Ca2Pt7InP3 (I-4m2, tetragonal) was studied in r²SCAN, where its Drude plasma energy ħΩ_p equals 2.52 eV, its Fermi velocity v_F (rms) equals 3.69 ×10⁵ m/s, its ρ_0 × λ equals 30.1 ×10⁻¹⁶ Ω m², its lowest Drude plasma frequency equals 1.04 eV, its highest plasma frequency ω_p in any direction equals 3.00 eV and its ρλ product along the best axis equals 21.4 ×10⁻¹⁶ Ω m².
FrCaH3 (Pm-3m, cubic) was studied in r²SCAN (remark: without LO-TO splitting), where its highest Γ-point phonon frequency equals 957 cm-1.
Within LDA, ZrIrCu(1 0 0) (Cmcm, orthorhombic) (4.2 Å film) (remark: doubtful: it includes the strain energy of another functional's geometry) is found to have an E_surf of 2.54 J m⁻².
Within r2SCAN+SOC, electrons in BaCa2(AsO4)2 (R-3) is found to have a S (300 K, doping 1e+18 cm⁻³) of -392 μV K⁻¹, a S (300 K, doping 1e+19 cm⁻³) of -203 μV K⁻¹ and a S (300 K, doping 1e+20 cm⁻³) of -63 μV K⁻¹.